At the r2SCAN+rVV10 level, cadmium hafnate (R-3, #148) shows a V/N of 13 Å3/atom.
According to r2SCAN+U, CrGeSbO6 (P42nm, #102) (T = 600 K) has a lattice contribution to the thermal conductivity parallel to a of 13 W m⁻¹ K⁻¹, a κ_lat (b axis) of 13 W m⁻¹ K⁻¹ and a c-axis phonon thermal conductivity k_ph of 17 W m⁻¹ K⁻¹.
At the r2SCAN+rVV10 with HSE06 band edges level, the TlInSe2 (211)/MgO (100) heterointerface shows a valence band step from the substrate to the film of 2.25 eV.
At the DFT (r2SCAN) level, Ba3P3O10Cl (Pca21) shows a nearest-neighbour bond length d(P–O) of 1.50 Å, a nearest-neighbour bond length d(Ba–O) of 2.69 Å and a nearest-neighbour bond length d(Ba–Cl) of 3.07 Å.
According to hybrid DFT (HSE06), Tl4Dy3TmS8 (R-3m) (remark: 4f levels left out) has a calculated energy gap including spin-orbit interaction of 1.84 eV.
According to DFT (r2SCAN), InNbO3 (R-3) has an In 5s orbital occupancy per atom of 1.6, a barycentre of the filled part of the In 5s band referenced to the valence band edge E_v of -3.00 eV, an In 5p orbital occupancy per atom of 0.7, a barycentre of the filled part of the In 5p band referenced to the valence band edge E_v of -3.92 eV, a Nb 4d orbital occupancy per atom of 2.5 and a barycentre of the filled part of the Nb 4d band referenced to the valence band edge E_v of -6.24 eV.
At the DFT (r2SCAN) level, Li4NdTm3Se8 (R-3m) shows a hull distance of 7 meV atom⁻¹ and a crystallographic density D_x of 5.90 g cm⁻³.
At the HISS+SOC level, the (001) surface of Sr2VN3 (C2/c) (12.2 Å film) shows a surface EA of 1.5 eV.
According to r2SCAN+rVV10, intermetallic LaRhBi2 (P4/nmm, #129) has a reflectance (λ = 450 nm) of 45 %, a reflectance (λ = 550 nm) of 45 %, a reflectance (λ = 633 nm) of 50 % and a reflectance (λ = 650 nm) of 52 %.
According to DFT (r2SCAN), dizirconium silicide (I4/mcm, #140) has a degree of cancellation of the positive thermal expansivity contribution by negative-γ phonon modes at T = 300 K (r2SCAN meta-GGA) of 0.00 %, a direction-averaged CLTE at 300 K (full QHA with r2SCAN) of 7.3 ×10⁻⁶ K⁻¹ and a thermal expansion mismatch (r2SCAN mean α_L at 300 K vs. 21 × 10⁻⁶/K) of 13.9 ×10⁻⁶ K⁻¹.
At the DFT (r2SCAN) level, the 151Eu Mössbauer effect in Eu2(CN2)Cl2 (C2/m, #12) shows an isomer shift at Eu nuclei (EuF3 standard) of -13.4 mm/s, a Eu quadrupole interaction eQV_zz of 6.09 mm/s, a principal component of the electric field gradient at the europium site of 4.84 ×10²¹ V/m² and an asymmetry parameter η of the Eu EFG tensor of 0.41.
According to DFT (r2SCAN), LiPSe2 (Cc, #9) has a Bader partial charge averaged over Li sites of 0.90 e, a Bader partial charge averaged over P sites of 0.35 e and a Bader partial charge averaged over Se sites of -0.63 e.
At the r2SCAN+rVV10 level, HgIn2Se3 (mercury indium selenide) (C2/m, #12) shows a ΔE_f of -0.5 eV atom⁻¹.
According to DFT (r2SCAN), Sr2InSn6 (Immm) has a free-carrier plasma frequency of 4.43 eV, a Fermi velocity v_F (rms) of 7.95 ×10⁵ m/s, a ρ_0 × λ of 20.8 ×10⁻¹⁶ Ω m², a minimum plasma energy ħω_p of 3.61 eV, a largest principal plasma frequency of 4.86 eV and a ρλ product along the best axis of 17.8 ×10⁻¹⁶ Ω m².
At the DFT (r2SCAN) level, Ca2IrPd3Sb4 (calcium iridium palladium antimonide) (P-4m2, #115) shows an ε″ (interband, 0.5 eV) of 78, an ε″ (interband, 0.75 eV) of 53, an ε″ (interband, 1 eV) of 29, an ε″ (interband, 1.25 eV) of 21, an ε″ (interband, 1.5 eV) of 14 and an ε″ (interband, 2 eV) of 7.7.
According to phonons alone in r2SCAN, at 300 K, L12 MgAg3 has an electronic mean free path ℓ at T = 300 K from r²SCAN, with any spin–orbit coupling correction included of 28.5 nm and a phonon contribution to the electrical resistivity at 300 K at the r2SCAN level, with any spin-orbit coupling (SOC) correction included of 3.02 uOhm cm.